Computed values

Calculations on BaSrCa2Zr2Ti2O12 (space group R3m, rhombohedral) with r²SCAN (remark: doubtful: the cell and its end members may not have kept one structure) yield a ΔH_mix relative to BaSr3Zr2Ti2O12 (R3m) and BaCa3Zr2Ti2O12 (R3m) of 2.952 meV atom⁻¹.